{"formula": "Sc₆NiCu₅", "sg": "No. 65", "xc": "r²SCAN", "interband ε2 (3 eV)": 8.0, "interband ε2 (5 eV)": 7.0}
{"formula": "CuZn₅", "sg": "No. 8", "xc": "r²SCAN", "interband ε2 (3 eV)": 18, "interband ε2 (5 eV)": 3.6}